Computed values

r2SCAN+rVV10 predicts that amorphous Si15B41N21H23 (at.%, density 1.974 g/cm³) (remark: a learned potential made the glass) has a Young's modulus of elasticity of 107 GPa, an average number of nearest neighbors per atom of 4.09, an average bond length of 1.739 Å, an energy of formation of -0.335 eV/atom and a mean normal stress (positive in compression) of 1.5 GPa.